Simulation summary

Within r2SCAN meta-GGA, rhombohedral YSc₂Au₄Zn (R3̄m) is found to have a plasma frequency of 3.54 eV, a rms Fermi velocity of 5.10 ×10⁵ m/s, a resistivity times mean free path of 21.5 ×10⁻¹⁶ Ω m², a lowest plasma frequency of 3.34 eV, a highest plasma frequency of 3.91 eV and a resistivity times mean free path along best axis of 18.5 ×10⁻¹⁶ Ω m².